Calculated properties

Formula  Symmetry  Functional  Intrinsic resistivity at 300 K [micro-ohm cm]
BaAuGe3  I4mm  DFT (PBEsol)  18